- RhIn₃K₃O₈ (space group R3̄m, #166): r2SCAN μ_Rh 0.58 μ_B
- In₃AgLa (space group I4mm, #107): r2SCAN bulk modulus 66 GPa
- MgSrSb (space group I4/mmm, #139), cell parameters taken from CaMgSb: PBEsol frequency of the lowest Γ-point optical mode (negative values denote imaginary frequencies) 69.40 cm-1
- Cd2B2O5 (space group P-1), In on Cd's site, site 2i at 0.25 0.78 0.63, in the growth that favours it most: r2SCAN with HSE06 band edges midgap formation energy -0.44 eV
- MgYbH₄ (space group Cmc2₁, #36): r2SCAN ytterbium 5d occupation number per atom 1.9, centroid of the occupied Yb 5d PDOS (E_VBM = 0) -5.13 eV, ytterbium 4f occupation number per atom 13.8, centroid of the occupied Yb 4f PDOS (E_VBM = 0) -0.23 eV, hydrogen 1s occupation number per atom 1.3, centroid of the occupied H 1s PDOS (E_VBM = 0) -5.28 eV
- TbLiSe₂ (space group R3̄m, #166): r2SCAN highest phonon frequency ω_max 312 cm-1, ωLO,max at Γ 311 cm-1, average phonon frequency ⟨ω⟩ 137 cm-1, Debye temperature from the mean lattice vibrational frequency 263 K, widest phononic band gap 0 cm-1, zero-point energy 25.5 meV/atom
- TaSnVS₆ (space group Cm, #8): PBEsol+DMFT largest persistent d-electron local moment in the paramagnet 1.739 μ_B, maximum equal-time d-shell moment 2.267 μ_B
- Y4CuZn3 (space group P4/mmm): r2SCAN average Bader charge of Y 1.49 e, average Bader charge of Cu -1.59 e, average Bader charge of Zn -1.46 e
- goethite (iron oxyhydroxide), calculated at 300 K: r2SCAN+U lattice contribution to the thermal conductivity 14 W/(m·K), isotopically pure κph 14 W/(m·K), lattice contribution to the thermal conductivity with 100 nm grains 8.3 W/(m·K), phonon thermal diffusivity Dph 4.6 mm²/s, ρc_v 2.97 MJ/(m³ K), heat-capacity-weighted anharmonic phonon linewidth as a percentage of frequency 1.7; vs experimental value: thermal conductivity 2.91 W/(m K) (goethite, polycrystal, 298 K)
- Rh2AuGa (space group P4/mmm): r2SCAN shear modulus 69.2 GPa, Young's modulus 186 GPa, Poisson's ratio 0.34, mass density 13.4 g/cm³, incompressibility K 198 GPa, AU 0.54
- Sn₄Zn₃AgLa₂ (space group P4̄m2, #115): r2SCAN ε″ (interband, 0.5 eV) 46, ε″ (interband, 0.75 eV) 38, ε″ (interband, 1 eV) 39, ε″ (interband, 1.25 eV) 35, ε″ (interband, 1.5 eV) 33, ε″ (interband, 2 eV) 25
- ZrTi4VN6 (space group P1), neutral Ti vacancy (site 3 of 4), 36-atom cell, from the pure elements: r2SCAN+SOC (remark: doubtful: it includes the strain energy of another functional's geometry) formation energy 2.92 eV
- LuO₃ (space group Cmcm, #63), ε_biax = +1% in the (001) plane: TM density of states within about 0.2 eV of the Fermi energy 1.080 states/eV per atom
- WTeO6 (space group Fm-3m): r2SCAN + SOC r2SCAN-calculated gap including spin-orbit effects 2.25 eV
- GaCo₂Ti₂ (space group Immm, #71): r2SCAN single-crystal elastic constant C44 24.0 GPa, single-crystal elastic constant C55 50.9 GPa, single-crystal elastic constant C66 69.6 GPa
- Al₂GeS (space group I4̄2d, #122): ensemble Monte Carlo (on r2SCAN's valleys corrected by HSE06) drop in electron drift velocity from its peak to its value at twice the peak field 15 %, maximum electron drift velocity 1.26 10⁷ cm/s, field strength at which the electron drift velocity rises to 90% of its maximum 55 kV/cm, electron drift mobility in the field direction from Monte Carlo simulation 480 cm²/(V s), average energy per electron in an electric field of 100 kV/cm 0.200 eV, average electron velocity over the first 50 nm at 100 kV/cm 1.38 10⁷ cm/s
- full-Heusler Co₂ScSi, (210) slab: r2SCAN E_surf 2.19 J m⁻²
- YScS₃ (space group R3c, #161): LDA V/N 21.8 Å³ per atom
- Zn₂Cu₃Ca (space group P6/mmm, #191): r2SCAN bare Drude plasma energy 7.00 eV, minimum unscreened plasma energy over polarizations 5.97 eV, energy of the lowest-lying plasmon 11.67 eV, LSPR quality factor −ε′/ε″ (λ = 633 nm) 2.4, αs (opaque sample) 22 %, VLT (10 nm film) 48 %
- YAlO3 (space group Pnma), interstitial O, in the growth that favours it most: r2SCAN with HSE06 band edges (remark: further charges may be stable) E_form at the VBM (q = +1) 2.74 eV, E_form at the VBM (q = 0) 3.86 eV, E_form at the VBM (q = -2) 11.61 eV
- cubic magnesium silicide: r2SCAN conduction-band Fröhlich electron–phonon coupling constant 0.256, polaron binding energy for electrons 11 meV, electron-polaron mass m_pol 0.27 m0, valence-band Fröhlich constant 0.353, hole polaron binding energy 16 meV, polaronic hole mass 0.45 m0
- C₄H₆N₂O₄ (space group P1̄, #2), pressure: 1 GPa: r2SCAN+D3(BJ) calculated energy band gap 3.42 eV
- LaMg₄Sr₃ (space group P4/mmm, #123): PET-OMat-S (machine-learned potential) second-order elastic constant C44 20.87 GPa, Poisson's ratio (Voigt–Reuss–Hill average) 0.233, longitudinal acoustic velocity (polycrystalline average) 3.688 km s⁻¹, polycrystalline shear wave velocity 2.177 km s⁻¹, elastic-constant Debye temperature TD 219.5 K
- IrAsSe (space group Pca21): r2SCAN shifted to the HSE06 gap calculated absorption onset energy minus bandgap 0.75 eV, direct absorption edge (α = 10 μm⁻¹) 2.73 eV, α_direct at λ = 589 nm 0.00 per μm, theoretical maximum power conversion efficiency of a 0.5 μm thick solar cell from direct absorption 6.2 %